Crystal; Symmetry; Method; Remark; Result
Pt-Zn-Ag compound PtZn7Ag; #42; PET-OMat-S (machine-learned potential); -; "unit-cell volume 543.9 Å³; number of formula units Z 4"
ordered Cd0.5Zn0.5Te0.75Se0.25; #160; LDA; -; "unit-cell volume (hexagonal axes, 24 atoms) 685.3 Å³; volume per atom 28.55 Å³"
Nb-Ta-W compound NbTaW2; #35; PET-OMat-S (machine-learned potential); -; "unit-cell volume 137.0 Å³; number of formula units Z 2"
ordered Mg0.25Hg0.75S0.5Se0.5; #42; r²SCAN+D3(BJ); -; "unit-cell volume (32 atoms) 845.0 Å³; volume per atom 26.41 Å³"
Hf2Co2SbAs; #115; r²SCAN; -; "unit-cell volume 103.0 Å³; number of formula units Z 1"
WGe (tungsten germanide); #198; BEEF-vdW; -; "unit-cell volume 125.6 Å³; number of formula units Z 4"
Ag2Bi2O2SSe; #99; vdW-DF2; -; "unit-cell volume 166.7 Å³; number of atoms in the cell 8; volume per atom 20.83 Å³"
CsLiMnTe2 (cesium lithium manganese telluride); #119; SevenNet-0 (machine-learned potential); not the ground state; "unit-cell volume 341.9 Å³; number of atoms in the cell 10"
ordered CuI0.25Cl0.75; #215; GGA-PBE; -; "unit-cell volume 176.2 Å³; number of atoms in the cell 8"
Na2Ir4CdGe3 (sodium iridium cadmium germanide); #99; r²SCAN; -; "unit-cell volume 183.2 Å³; number of atoms in the cell 10"
CuZn2O3 (copper zinc oxide); #44; GGA-PBE; -; unit-cell volume (12 atoms) 146.9 Å³
NaNbO3; R3c; GGA-PBEsol; -; unit-cell volume (hexagonal axes, Z = 6) 357.5 Å³
CoSnO3; R-3; HSE06; -; unit-cell volume (hexagonal axes, Z = 6) 341.9 Å³
Se; P3121; PBE+D3(BJ); -; "unit-cell volume 73.30 Å³; number of atoms in the cell 3; volume per atom 24.43 Å³"
CuAgBi; P63mc; r²SCAN; -; "unit-cell volume 127.0 Å³; number of formula units Z 2; volume per atom 21.17 Å³"
Fe4Pt3Co; P-1; EAM (force field); -; "unit-cell volume 98.87 Å³; number of atoms in the cell 8"